[a fit to the RPA's screening (on r2SCAN's bands)] Y3ScS6 [R-3, rhombohedral]: inverse range of the screening = 1.26 Å⁻¹
[r2SCAN] LiBa3Os2O9 [P6_3/mmc, hexagonal]: net moment = 0.2 μB/atom